Calculated properties

[r2SCAN+rVV10 and r2SCAN] orthorhombic AgAlSTe in I212121: frequency of the most intense Raman mode = 255 cm^-1, area percentage of the strongest Raman peak = 36, Raman efficiency of the strongest peak = 970 ×10⁻⁹ per cm per sr, total Raman scattering efficiency = 2700 ×10⁻⁹ per cm per sr, average electronic dielectric constant = 6.53
[r2SCAN meta-GGA] BaCa2(CO3)2F2 in Cmcm: frequency of the most intense Raman mode = 1082 cm^-1, area percentage of the strongest Raman peak = 20, Raman efficiency of the strongest peak = 26 ×10⁻⁹ per cm per sr, total Raman scattering efficiency = 130 ×10⁻⁹ per cm per sr, average electronic dielectric constant = 2.57
[r2SCAN+rVV10 and r2SCAN] SnOF2 in Pca21: frequency of the most intense Raman mode = 198 cm^-1, area percentage of the strongest Raman peak = 36, Raman efficiency of the strongest peak = 120 ×10⁻⁹ per cm per sr, total Raman scattering efficiency = 330 ×10⁻⁹ per cm per sr, average electronic dielectric constant = 2.95
[r2SCAN meta-GGA] SrTa2O6 in Pnma: frequency of the most intense Raman mode = 677 cm^-1, area percentage of the strongest Raman peak = 25, Raman efficiency of the strongest peak = 280 ×10⁻⁹ per cm per sr, total Raman scattering efficiency = 1100 ×10⁻⁹ per cm per sr, average electronic dielectric constant = 4.47
[r2SCAN meta-GGA] orthorhombic gallium tantalate (GaTaO4) in Cmmm: frequency of the most intense Raman mode = 643 cm^-1, area percentage of the strongest Raman peak = 29, Raman efficiency of the strongest peak = 100 ×10⁻⁹ per cm per sr, total Raman scattering efficiency = 360 ×10⁻⁹ per cm per sr, average electronic dielectric constant = 4.68
[r2SCAN meta-GGA] cuspidine-type Ga2La4O9: frequency of the most intense Raman mode = 344 cm^-1, area percentage of the strongest Raman peak = 10, Raman efficiency of the strongest peak = 49 ×10⁻⁹ per cm per sr, total Raman scattering efficiency = 470 ×10⁻⁹ per cm per sr, average electronic dielectric constant = 3.73
[r2SCAN meta-GGA] gurimite (barium orthovanadate): frequency of the most intense Raman mode = 328 cm^-1, area percentage of the strongest Raman peak = 44, Raman efficiency of the strongest peak = 300 ×10⁻⁹ per cm per sr, total Raman scattering efficiency = 670 ×10⁻⁹ per cm per sr, average electronic dielectric constant = 3.68
[r2SCAN meta-GGA] tetragonal strontium trisulfide (SrS3) in P-421m: frequency of the most intense Raman mode = 449 cm^-1, area percentage of the strongest Raman peak = 34, Raman efficiency of the strongest peak = 1800 ×10⁻⁹ per cm per sr, total Raman scattering efficiency = 5300 ×10⁻⁹ per cm per sr, average electronic dielectric constant = 5.69
[r2SCAN meta-GGA] rhombohedral CaMg2O6W in R3: frequency of the most intense Raman mode = 797 cm^-1, area percentage of the strongest Raman peak = 37, Raman efficiency of the strongest peak = 220 ×10⁻⁹ per cm per sr, total Raman scattering efficiency = 610 ×10⁻⁹ per cm per sr, average electronic dielectric constant = 3.83
[r2SCAN meta-GGA] orthorhombic AlBaLaO4 in P212121: frequency of the most intense Raman mode = 211 cm^-1, area percentage of the strongest Raman peak = 10, Raman efficiency of the strongest peak = 23 ×10⁻⁹ per cm per sr, total Raman scattering efficiency = 220 ×10⁻⁹ per cm per sr, average electronic dielectric constant = 3.84
[r2SCAN meta-GGA] rhombohedral zinc(II) selenide (ZnSe) in R3m: frequency of the most intense Raman mode = 202 cm^-1, area percentage of the strongest Raman peak = 31, Raman efficiency of the strongest peak = 8.4 ×10⁻⁹ per cm per sr, total Raman scattering efficiency = 27 ×10⁻⁹ per cm per sr, average electronic dielectric constant = 6.34; vs lab value: ZnSe (F-43m): electronic permittivity = 6.1 (300 K)
[r2SCAN meta-GGA] YScO3 in Ibca: frequency of the most intense Raman mode = 406 cm^-1, area percentage of the strongest Raman peak = 15, Raman efficiency of the strongest peak = 51 ×10⁻⁹ per cm per sr, total Raman scattering efficiency = 340 ×10⁻⁹ per cm per sr, average electronic dielectric constant = 4.02
[r2SCAN meta-GGA] orthorhombic MgN2Ti in Pnma: frequency of the most intense Raman mode = 657 cm^-1, area percentage of the strongest Raman peak = 43, Raman efficiency of the strongest peak = 2900 ×10⁻⁹ per cm per sr, total Raman scattering efficiency = 6700 ×10⁻⁹ per cm per sr, average electronic dielectric constant = 7.53
[r2SCAN meta-GGA] orthorhombic rubidium hydroxide (RbOH) in Cmc21: frequency of the most intense Raman mode = 3561 cm^-1, area percentage of the strongest Raman peak = 56, Raman efficiency of the strongest peak = 91 ×10⁻⁹ per cm per sr, total Raman scattering efficiency = 160 ×10⁻⁹ per cm per sr, average electronic dielectric constant = 2.47
[r2SCAN+rVV10 and r2SCAN] cubic Cl6Cs2HoNa in Fm-3m: frequency of the most intense Raman mode = 128 cm^-1, average electronic dielectric constant = 2.71
[r2SCAN meta-GGA] orthorhombic AgGaSSe in I212121: frequency of the most intense Raman mode = 214 cm^-1, area percentage of the strongest Raman peak = 33, Raman efficiency of the strongest peak = 2000 ×10⁻⁹ per cm per sr, total Raman scattering efficiency = 6100 ×10⁻⁹ per cm per sr, average electronic dielectric constant = 6.93